Computed values

When Ce₆Mg₂₃Sn (Fm3̄m) is calculated with r2SCAN, the average Bader charge of Ce is 1.04 e, the average Bader charge of Mg is -0.19 e and the average Bader charge of Sn is -1.78 e. We ran r2SCAN on Ni₁₆GaSi₃₁ (I4̄3m) and found that its total magnetic moment per atom is 0.00 μB per atom. We ran PBEsol+DMFT at 600 K with a fixed double counting, paramagnetic on MnGaGe (P4/nmm) and found that its band gap of the paramagnetic state from DMFT is 0.0 eV, its highest DMFT-calculated instantaneous local moment along the quantization axis is 3.00 μ_B and its largest persistent on-site moment along one axis in the paramagnetic DMFT solution is 2.55 μ_B. We ran PBEsol on HSE06 bands + spin-orbit coupling on MgZnO₂ (Cmmm) ((001)-plane biaxial strain: -0.5%) and found that its mean mobility of electrons over crystal directions at 300 K is 274.7 cm² V⁻¹ s⁻¹, its electron mobility μn (avg. in strained plane, T = 300 K) is 263.9 cm² V⁻¹ s⁻¹ and its μe,⊥(300 K) along the strain-plane normal is 296.4 cm² V⁻¹ s⁻¹. We ran r2SCAN on YPd6O8 (Fm-3m) and found that its Y 4d partial density of states at the Fermi level per eV per Y atom is 0.075, its Pd 4d partial density of states at the Fermi level per eV per Pd atom is 0.99 and its O 2p partial density of states at the Fermi level per eV per O atom is 0.35. We ran r2SCAN+U+rVV10 on VTeO₄ (P2₁/c) and found that its monolayer ionization energy is 6.43 eV, its monolayer EA is 4.17 eV, its net magnetisation M of the isolated layer is 1 μB per formula unit, its monolayer thickness between outermost atomic centers is 5.96 Å, its repeat distance per layer in the bulk is 4.27 Å and its shortest interlayer contact distance d_min is 2.65 Å. We ran r2SCAN+rVV10 on rhombohedral MgB₉N(0001) with a Cu3Au-type NbIr₃(111) overlayer (remark: this method failed a lab check: work of separation) and found that its W_sep is 5.92 J/m². When the (111) surface of Fe₂AlSi (Pm3̄m) (terminated by 3 Fe, with Al₃Si beneath) is calculated with r2SCAN, the electron work function is 3.90 eV. When the (112) surface of Ca₅Ge₃ (I4/mcm) (terminated by 2 Ca, with Ca beneath) is calculated with r2SCAN, the electron work function is 2.37 eV. When TlMnZrTe3 (Cmcm) is calculated with r2SCAN+rVV10, the net magnetization is 0.27 T and the electron spin polarisation at εF is -100 %. We ran HSE06 on CoIrPt (I4mm) and found that its computed electronic band gap is 0.00 eV. When BiCoPdO₆ (P3̄1c) is calculated with r2SCAN+U, the mean Bi Bader volume is 13.8 Å^3, the mean Co Bader volume is 6.9 Å^3, the mean Pd Bader volume is 10.4 Å^3 and the mean O Bader volume is 11.2 Å^3. When calcium borohydride (P4₂/m) is calculated with r2SCAN, the computed aV (lowest direct gap) is -0.07 eV and the K is 19.1 GPa. When Y₂HfO₅ (Pnma) is calculated with r2SCAN, the volume per atom is 14.2 Å^3/atom. We ran r2SCAN+U+rVV10 on CsRbMnCl₄ (P2₁/m) and found that its volume per atom is 31.6 Å^3/atom. When Ta₂Hf₅ (I4/mmm) is calculated with HSE06, the volume per atom is 21.6 Å^3/atom. We ran r2SCAN on YRhGa3Ge (I4mm) and found that its Y 4d partial density of states at the Fermi level per eV per Y atom is 0.34, its Rh 4d partial density of states at the Fermi level per eV per Rh atom is 0.26, its Ga 4s partial density of states at the Fermi level per eV per Ga atom is 0.047, its Ga 4p partial density of states at the Fermi level per eV per Ga atom is 0.16, its Ge 4s partial density of states at the Fermi level per eV per Ge atom is 0.029 and its Ge 4p partial density of states at the Fermi level per eV per Ge atom is 0.20. We ran SevenNet-0 (machine-learned potential) on WPtNi₂Al₄ (R3m) and found that its minimum optical phonon frequency ω_min at the Γ point (imaginary modes negative) is 53.76 cm⁻¹. When a S antisite on the Bi site in BiIn₃S₄ (Cc) (Δμ at the growth limit of lowest defect ΔHf) is calculated with r2SCAN+rVV10 with HSE06 band edges, the formation energy with the Fermi level at midgap is 0.78 eV. When HgCd₃S₄ (Pmn2₁) is calculated with r2SCAN+rVV10 and r2SCAN, the elastic tensor component C11 is 83.8 GPa, the elastic tensor component C12 is 55.3 GPa, the elastic tensor component C13 is 48.1 GPa, the elastic tensor component C22 is 83.7 GPa, the elastic tensor component C23 is 48.1 GPa and the elastic tensor component C33 is 94.4 GPa. We ran r2SCAN on ScRuIrSi (F-43m) and found that its interband ε2 at 0.5 eV is 11, its interband ε2 at 0.75 eV is 11, its interband ε2 at 1 eV is 11, its interband ε2 at 1.25 eV is 15, its interband ε2 at 1.5 eV is 26 and its interband ε2 at 2 eV is 23. We ran PBEsol on Na2LiVS2Se2 (P2) (remark: doubtful: two programs disagree under PBEsol) and found that its ν (Hill average) is 0.334, its vt (polycrystal) is 1.348 km s⁻¹ and its Debye temperature from elastic wave velocities is 136.8 K. When Sb vacancy in kyawthuite (BiSbO4) (C2/c) is calculated with r2SCAN with HSE06 band edges, the trap level Et − Ev (3+/2+) is 1.56 eV, the trap depth Ec − Et (3+/2+) is 2.74 eV, the trap level Et − Ev (2-/3-) is 2.09 eV, the trap depth Ec − Et (2-/3-) is 2.21 eV, the trap level Et − Ev (3-/5-) is 2.80 eV and the trap depth Ec − Et (3-/5-) is 1.49 eV. When SmPtGa (Pnma) is calculated with r2SCAN, the Sm 5d partial density of states at the Fermi level per eV per Sm atom is 0.59, the Pt 5d partial density of states at the Fermi level per eV per Pt atom is 0.20, the Ga 4s partial density of states at the Fermi level per eV per Ga atom is 0.043 and the Ga 4p partial density of states at the Fermi level per eV per Ga atom is 0.59.